GeZnO2 in P4mm by rVV10 -> unit cell volume 60.73 Å³, number of formula units Z 1, volume per atom 15.18 Å³
In4Te2SeS in P3m1 by PBE+D3(BJ) -> cell volume 252.5 Å³, number of atoms in the cell 8
AlZn2Pd2Eu in P6/mmm by PBE+U -> unit cell volume 337.5 Å³, number of formula units Z 3, volume per atom 18.75 Å³
TiHfCa2O6 in P4/mbm by MACE-MPA-0+D3(BJ) (machine-learned potential) -> conventional cell volume (20 atoms) 242.6 Å³
InAlN2 in R3m by GGA-PBEsol -> conventional cell volume (hexagonal axes) 154.7 Å³, number of atoms in the cell 12
VTiAgO5 in P2_1/m by r²SCAN -> unit cell volume (Z = 2) 200.3 Å³, volume per atom 12.52 Å³
PtSnO4 in I4_1md by MACE-MPA-0 (machine-learned potential) -> volume of the unit cell (24 atoms) 288.1 Å³
HfAsSe in Immm by r²SCAN -> unit cell volume 241.4 Å³, number of atoms in the cell 12
CsOH (caesium hydroxide) in Cmc2_1 by BLYP -> unit cell volume (Z = 4) 496.7 Å³
NiPtFe3Cr in Pm by MACE-MPA-0 (machine-learned potential) -> unit-cell volume (Z = 1) 74.78 Å³
NbZrHf2N4 in Pmm2 by MACE-MPA-0 (machine-learned potential) -> unit cell volume (Z = 1) 93.54 Å³
AlInRh4Sc2 in P4/mmm by GGA-PBEsol -> volume of the conventional unit cell (8 atoms) 122.3 Å³, volume per atom 15.29 Å³